DFT results

NbVNiIr (space group Pmmm, orthorhombic)
functional: DFT-r2SCAN
magnetic moment: 0.00 Bohr magnetons per atom

Ca3CoGa3Ge2 (space group P-62m, hexagonal)
functional: DFT-r2SCAN
magnetic moment: 0.00 Bohr magnetons per atom

CrFeSb4 (space group P2/m, monoclinic)
functional: DFT-HSE06
magnetic moment: 0.72 Bohr magnetons per atom

Al3VO6 (space group Pc, monoclinic)
functional: r²SCAN+U
magnetic moment: 0.00 Bohr magnetons per atom

Sr6P3N (space group R-3)
functional: DFT-r2SCAN
magnetic moment: 0.00 Bohr magnetons per atom

Li3PaPu2S6 (space group C2/m, monoclinic)
functional: DFT-r2SCAN
magnetic moment: 1.00 Bohr magnetons per atom

Ca3Ni8Cu (space group R-3m)
functional: DFT-r2SCAN
magnetic moment: 0.23 Bohr magnetons per atom

Mn4HgGaC2 (space group P-6m2, hexagonal)
functional: DFT-r2SCAN
magnetic moment: 1.28 Bohr magnetons per atom

Ti2MnPd2CoAl2 (space group P-4m2)
functional: DFT (LDA)
remark: doubtful
magnetic moment: 0.00 Bohr magnetons per atom

Ba2NpVS6 (space group C2/m, monoclinic)
functional: DFT-r2SCAN
magnetic moment: 0.40 Bohr magnetons per atom

Ca7W4O19 (space group C2/m, monoclinic)
functional: r²SCANh
magnetic moment: 0.00 Bohr magnetons per atom

Mn2CoSi3 (space group Cmmm, orthorhombic)
functional: DFT-PBEsol
magnetic moment: 0.00 Bohr magnetons per atom

YHfTe4 (space group P2/m)
functional: r²SCAN+rVV10
magnetic moment: 0.00 Bohr magnetons per atom

LiLaCdTeO6 (space group Pc, monoclinic)
functional: HSEsol
magnetic moment: 0.00 Bohr magnetons per atom

Pt4PdNi5 (space group P4/mmm, tetragonal)
functional: DFT-r2SCAN
magnetic moment: 0.64 Bohr magnetons per atom

Pt3Ni4 (space group R3, rhombohedral)
functional: r²SCAN+rVV10
magnetic moment: 0.63 Bohr magnetons per atom

Sc2ZrGa (space group P4/mmm)
functional: DFT-r2SCAN
magnetic moment: 0.53 Bohr magnetons per atom

Y3Te4 (space group Pm-3m, cubic)
functional: r²SCAN+rVV10
magnetic moment: 0.00 Bohr magnetons per atom

Fe11Ru5 (space group P4/mmm, tetragonal)
functional: DFT-r2SCAN
magnetic moment: 2.19 Bohr magnetons per atom

La2MoN3 (space group P21/m, monoclinic)
functional: DFT-r2SCAN
magnetic moment: 0.00 Bohr magnetons per atom

Pb2Sb2S5 (space group Pnma, orthorhombic)
functional: HSE06+D3
magnetic moment: 0.00 Bohr magnetons per atom

HgNpS2 (space group P-3m1, trigonal)
functional: r²SCAN+rVV10
magnetic moment: 0.75 Bohr magnetons per atom

Eu2SeAt2 (space group R-3m, rhombohedral)
functional: r²SCAN+rVV10
magnetic moment: 2.80 Bohr magnetons per atom

NiTi2NbN5 (space group Cm, monoclinic)
functional: DFT-r2SCAN
remark: the magnetic order is undecided
magnetic moment: 0.22 Bohr magnetons per atom

Ni9Al2Sn (space group P4/mmm, tetragonal)
functional: DFT-r2SCAN
magnetic moment: 0.17 Bohr magnetons per atom

full-Heusler Co2FeAl, under uniaxial strain of -3.6% in the [001] direction, other dimensions fixed
functional: DFT-HSE06
magnetic moment: 1.25 Bohr magnetons per atom
experiment: unstrained Co2FeAl (Fm-3m): saturation moment per atom = 1.32 μB (low temperature compared to Tc, SQUID magnetometry)

CoPd5 (space group R32, rhombohedral), at a pressure of 3 GPa
functional: DFT (LDA)
magnetic moment: 0.61 Bohr magnetons per atom

HfNi6Zn (space group P-6m2)
functional: rev-vdW-DF2
magnetic moment: 0.05 Bohr magnetons per atom

Ba2CaRuSe6 (space group I4/m)
functional: mBEEF
magnetic moment: 0.00 Bohr magnetons per atom

NiGaO3 (space group P21/m, monoclinic)
functional: r²SCAN+U
remark: the magnetic order is undecided
magnetic moment: 0.00 Bohr magnetons per atom

half-Heusler MnPtSn (space group F-43m, cubic)
functional: BEEF-vdW
magnetic moment: 1.29 Bohr magnetons per atom
experiment: saturation moment per atom = 1.17 μB (C1b)

Na4Bi3MnSe8 (space group R-3m)
functional: r²SCAN+rVV10
magnetic moment: 0.25 Bohr magnetons per atom